Simulation summary

Formula & Symmetry & Functional & Remark & Result \\
\hline
Li2TlGaTe4 & I-4 & PET-OMat-S (machine-learned potential) & - & volume of the conventional unit cell (Z = 2) 529.6 Å³ \\
BaSeTe & Cc & DFT (PBEsol) & - & volume of the conventional unit cell 432.8 Å³; number of atoms in the cell 12 \\
BaAg$_{2}$SnS$_{2}$Se$_{2}$ & C2 & DFT (r2SCAN) & - & volume of the conventional unit cell 431.8 Å³; number of atoms in the cell 16 \\
MnFe$_{4}$B$_{2}$P & I4/mcm & DFT (r2SCAN) & - & volume of the conventional unit cell 311.4 Å³; number of formula units Z 4; volume per atom 9.730 Å³ \\
CsTiP$_{2}$O$_{7}$ & P2$_{1}$/c & r2SCAN+U & - & volume of the conventional unit cell 648.6 Å³; number of atoms in the cell 44 \\
Na$_{3}$Ag$_{2}$AuF$_{6}$ & C2/m & HISS+SOC & - & volume of the conventional unit cell (24 atoms) 378.2 Å³ \\
θ-TaN & P-6m2 & DFT (PBEsol) & - & volume of the conventional unit cell (Z = 1) 21.32 Å³ \\
MnFe$_{2}$PdPt$_{2}$ & P4mm & DFT (r2SCAN) & not the ground state & volume of the conventional unit cell 85.29 Å³; number of atoms in the cell 6; volume per atom 14.21 Å³ \\
Lu$_{3}$CuO$_{6}$ & P-1 & DFT (r2SCAN) & - & volume of the conventional unit cell (10 atoms) 121.9 Å³; volume per atom 12.19 Å³ \\
Zr$_{3}$Co$_{2}$Cu$_{3}$ & P-62m & DFT (r2SCAN) & - & volume of the conventional unit cell 125.4 Å³; number of formula units Z 1; volume per atom 15.67 Å³ \\
YIn$_{2}$N$_{3}$ & C2/c & PET-MAD-S 1.6 (machine-learned potential) & - & volume of the conventional unit cell 318.3 Å³; number of atoms in the cell 24 \\
C15 HfMo$_{2}$ & - & revPBE & - & volume of the conventional unit cell (Z = 8) 439.9 Å³; volume per atom 18.33 Å³ \\